DFT results

## PtGaSi [F-43m]
r2SCAN results
net moment: 0.00 μB/formula unit

## MnSc₈Al₇F₄₈ [P1̄]
r2SCAN results
remark: the magnetic order is undecided
total spin moment per formula unit: 4.00 μB